DFT results

crystal  space group  method  net magnetization [μB/atom]
CuCo(PO4)2  P21/m  r2SCAN meta-GGA  0.00